Measurements on Pb5Ba3 (Cmcm) find a density of 8.39 g/cm³ (Pu3Pd5 type, X-ray diffraction). At the r²SCAN level, orthorhombic Pb5Ba3 (Cmcm) shows an energy above the convex hull of 5 meV atom⁻¹, an energy of cohesion of 3.20 eV per atom, an electronic density of states at the Fermi level N(EF) of 0.52 per eV per atom, an unenhanced Sommerfeld coefficient γ of 9.76 mJ/(mol K²), a calculated density of 8.05 g/cm3 and a heat of formation with spin-orbit effects included of -0.715 eV per atom. According to r²SCAN, MgInGa (F-43m) has an energy above the convex hull of 0.0 meV atom⁻¹, an energy of cohesion of 2.46 eV per atom, an electronic density of states at the Fermi level N(EF) of 0.20 per eV per atom, an unenhanced Sommerfeld coefficient γ of 1.41 mJ/(mol K²) and a calculated density of 5.12 g/cm3. At the r²SCAN level, Hf2Zr4Ti (C2/m) shows an energy above the convex hull of 117 meV atom⁻¹, an energy of cohesion of 5.65 eV per atom, an electronic density of states at the Fermi level N(EF) of 1.37 per eV per atom, an unenhanced Sommerfeld coefficient γ of 22.54 mJ/(mol K²), a calculated density of 8.20 g/cm3 and a heat of formation with spin-orbit effects included of 0.089 eV per atom. At the r²SCAN level, tetragonal Ti4ON (I41md) shows an energy above the convex hull of 23 meV atom⁻¹, an energy of cohesion of 6.09 eV per atom, an electronic density of states at the Fermi level N(EF) of 0.44 per eV per atom, an unenhanced Sommerfeld coefficient γ of 6.24 mJ/(mol K²) and a calculated density of 5.01 g/cm3. According to r²SCAN, triclinic GaZn3Ag3 (P-1) has an energy above the convex hull of 42 meV atom⁻¹, an energy of cohesion of 2.27 eV per atom, an electronic density of states at the Fermi level N(EF) of 0.21 per eV per atom, an unenhanced Sommerfeld coefficient γ of 3.50 mJ/(mol K²) and a calculated density of 8.61 g/cm3. At the r²SCAN level, hexagonal HgCaGe (P63mc) shows an energy above the convex hull of 0.0 meV atom⁻¹, an energy of cohesion of 2.69 eV per atom, an electronic density of states at the Fermi level N(EF) of 0.04 per eV per atom, an unenhanced Sommerfeld coefficient γ of 0.24 mJ/(mol K²), a calculated density of 7.46 g/cm3 and a heat of formation with spin-orbit effects included of -0.590 eV per atom. At the r²SCAN level, tetragonal Rh2Y5Sb (I4/mcm) shows an energy above the convex hull of 29 meV atom⁻¹, an energy of cohesion of 5.09 eV per atom, an electronic density of states at the Fermi level N(EF) of 0.87 per eV per atom, an unenhanced Sommerfeld coefficient γ of 16.40 mJ/(mol K²), a calculated density of 6.36 g/cm3 and a heat of formation with spin-orbit effects included of -0.837 eV per atom. According to r²SCAN, hexagonal Sn2Al3PdY3 (P-62m) has an energy above the convex hull of 31 meV atom⁻¹, an energy of cohesion of 4.53 eV per atom, an electronic density of states at the Fermi level N(EF) of 0.43 per eV per atom, an unenhanced Sommerfeld coefficient γ of 9.18 mJ/(mol K²), a calculated density of 5.80 g/cm3 and a heat of formation with spin-orbit effects included of -0.776 eV per atom. According to r²SCAN, orthorhombic Zr2Sb (Pnma) has an energy above the convex hull of 6 meV atom⁻¹, an energy of cohesion of 5.38 eV per atom, an electronic density of states at the Fermi level N(EF) of 0.73 per eV per atom, an unenhanced Sommerfeld coefficient γ of 5.13 mJ/(mol K²), a calculated density of 7.40 g/cm3 and a heat of formation with spin-orbit effects included of -0.739 eV per atom. At the r²SCAN level, orthorhombic Ag4Sc3Ge2Si2 (Immm) shows an energy above the convex hull of 79 meV atom⁻¹, an energy of cohesion of 4.10 eV per atom, an electronic density of states at the Fermi level N(EF) of 0.24 per eV per atom, an unenhanced Sommerfeld coefficient γ of 6.2 mJ/(mol K²) and a calculated density of 6.45 g/cm3. At the r²SCAN level, Hf3Mo2Ag (P4/mmm) shows an energy above the convex hull of 87 meV atom⁻¹, an energy of cohesion of 5.58 eV per atom, an electronic density of states at the Fermi level N(EF) of 0.82 per eV per atom, an unenhanced Sommerfeld coefficient γ of 11.58 mJ/(mol K²), a calculated density of 12.35 g/cm3 and a heat of formation with spin-orbit effects included of -0.050 eV per atom. As measured, Mn2Si (phase not stated) has a density of 6.2 g/cm³ (288 K). According to r²SCAN, orthorhombic Mn2Si (Pnma) has an energy above the convex hull of 78 meV atom⁻¹, an energy of cohesion of 3.98 eV per atom, an electronic density of states at the Fermi level N(EF) of 0.44 per eV per atom, an unenhanced Sommerfeld coefficient γ of 3.12 mJ/(mol K²) and a calculated density of 6.17 g/cm3.